HSE06, with a core hole predicts that Fe2Sb4O(CO2)4F24 in C2 (element: O) has a largest O 1s core-level shift between sites in HSE06 of 3.59 eV.